We ran PBE on FeNiAs<sub>8</sub> in C2/c and found that its magnetic moment is 0.00 μB per formula unit.
We ran r2SCAN+rVV10 on Rb2Tl3InCr6O24 in Cm and found that its net moment per formula unit is 0.00 μB.
When Cs<sub>2</sub>HgMnBr<sub>6</sub> in Fm-3m is calculated with r2SCAN+U+rVV10, the net moment per formula unit is 0.00 μB.
We ran r2SCAN on Ca<sub>2</sub>TaTe<sub>4</sub> in Pbam and found that its net moment is 0.00 μB per formula unit.
When SrCrF<sub>6</sub> in R-3 is calculated with r2SCAN, the total spin moment is 2.0 μB/formula unit.
When Sr<sub>4</sub>Cr<sub>2</sub>O<sub>7</sub> in Cmce is calculated with PBE+U, the magnetic moment per formula unit is 0.00 μB.
We ran r2SCAN on RbNaCO<sub>3</sub> in P6<sub>3</sub>/mmc and found that its net moment per formula unit is 0.00 μB.
We ran r2SCAN on Gd<sub>6</sub>Ni<sub>12</sub>Ga<sub>4</sub>H in Im-3m and found that its net magnetic moment is 0.00 μB/formula unit.